First-principles data

MACE-MPA-0 (machine-learned potential) run on KLaTi2O6 (Amm2, No. 38) finished: unit cell volume = 245.5 Å³, number of formula units Z = 2